Simulation summary

## Mn3V3Se8 in R-3m
HSE06 results
calculated band gap in one spin channel: 2.47 eV